Calculated properties

| formula | symmetry | method | density of states at the Fermi level [per eV per atom] |
|---|---|---|---|
| Sr4Rh3Zn | No. 25 | r²SCAN | 0.51 |
| Zr6AuTe2 | P-62m | r²SCAN | 0.49 |
| Ca2LaIrO6 | No. 14 | r²SCAN | 0.062 |
| YMoC2 | No. 62 | r²SCAN | 0.33 |
| Mg3Rh2Al7 | C2/c | r²SCAN | 0.30 |
| TbMn2Ge2 | No. 139 | r²SCAN | 0.49 |
| La2Rh3Ge | No. 166 | r²SCAN | 0.47 |
| RhSe2 | No. 62 | r²SCAN | 0.16 |
| AcIrAsO | No. 129 | r²SCAN | 0.30 |
| Ba2Ag7In | P-4m2 | r²SCAN | 0.35 |
| FeNiRuGe | F-43m | r²SCAN | 1.18 |
| HfRh5Si | No. 123 | r²SCAN | 0.64 |